HSE06 gives CdPbSn2Te4 (P2/m, No. 10) (using the MgPbSn2Te4 cell parameters) an electronic DOS in a window of about ±0.2 eV centered on the Fermi energy of 0.050 states/eV per atom.
r²SCAN+D3(BJ) gives CI2Sc2 (R-3m, No. 166) (initial space group C2/m) an atomic volume of 23.2 Å3/atom.
r²SCAN+rVV10 predicts that AlPdSr2 (R3m, No. 160) has a bulk elastic modulus of 24 GPa.
LDA predicts that AsGaO3 (R3m, No. 160) has an electron effective mass of 0.37 m_e.
r2SCAN predicts that a (0 4 1) slab of Mg2PtSc (Cmcm, No. 63) has an electron work function of 3.33 eV.
r2SCAN predicts that Al4As3In2N3 (P3m1, No. 156) ([0001]–[1-100] shear strain: +3%) has an electronic DOS in a window of about ±0.4 eV centered on the Fermi energy of 0.069 states/eV per atom, a strain energy of 1.803 meV/atom and a τ_shear of 1.086 GPa.
r2SCAN predicts that Cr2HfN5Nb2 (Imm2, No. 44) (remark: doubtful: it includes the strain energy of another functional's geometry) has an E_f of -1.14 eV atom⁻¹.
r2SCAN gives BeLiMgScSe5Zn (Pm, No. 6) an E_f of -1.33 eV atom⁻¹.
PBEsol predicts that cesium nitrite (Imm2, No. 44) has a lowest zone-center optical phonon frequency (negative if imaginary) of 45.99 cm-1, a mean high-frequency relative permittivity of 2.171 and an isotropically averaged refractive index n(λ → ∞) of 1.473.
r2SCAN gives Be19SiN10S2 (P63/mmc) an E_f of -0.92 eV atom⁻¹.
r²SCAN+SOC predicts that Sc4CoRh2 (R-3m) has a local orbital moment on Rh for spin quantisation along the a axis of 0.003 Bohr magnetons and an orbital moment of Rh with magnetisation in the [0.50 1 0.26] direction of 0.003 Bohr magnetons.
r²SCAN+U gives pyrochlore F6Hg2Mn2S an elastic stiffness C11 of 124 GPa, an elastic stiffness C12 of 72.1 GPa and an elastic stiffness C44 of 23.2 GPa.
r2SCAN gives Hf4In3Mo (P4/mmm, No. 123) an interband ε_2 at 3 eV of 20 and an interband ε_2 at 5 eV of 9.6.
r²SCAN+U predicts that Ca2MnNiO6 (P312, No. 149) has a phonon free energy at 50 K of 72 meV/atom, a phonon free energy at 100 K of 71 meV/atom, a phonon free energy at 200 K of 64 meV/atom, a phonon free energy at 298 K of 51 meV/atom, a phonon free energy at 600 K of -26 meV/atom and a phonon free energy at 1000 K of -182 meV/atom.
r²SCAN shifted to the HSE06 gap+SOC predicts that Fr2PdPo2 (Immm, No. 71) has a static refractive index n(0) of 3.05, an ε_∞ of 9.28, an optical constant n at 589 nm of 2.40, a zero-frequency electronic birefringence Δn(0) of 1.238, a birefringence at 589 nm of 0.165 and a photon energy hν at the 1 per micron onset of direct absorption of 1.24 eV.
r2SCAN predicts that In2LiMgPd2 (P-3m1, No. 164) has an interband ε_2 at 0.5 eV of 21, an interband ε_2 at 0.75 eV of 20, an interband ε_2 at 1 eV of 35, an interband ε_2 at 1.25 eV of 37, an interband ε_2 at 1.5 eV of 18 and an interband ε_2 at 2 eV of 7.2.